At the r²SCAN, with independent particles level, VW$_{2}$B$_{6}$ (vanadium tungsten boride) (R-3m, #166) (gap: HSE06, wavelength: 248, period: 100, width: 30, height: 150) shows a n$_{film}$(248 nm) of 2.61 and a film k at 248 nm of 1.91.
At the r²SCAN+U with the gap of HSE06, with independent particles level, Cu6Mn9O20 (P-1) (gap: HSE06, wavelength: 248, period: 100, width: 30, height: 150) shows a n$_{film}$(248 nm) of 2.28 and a film k at 248 nm of 1.40.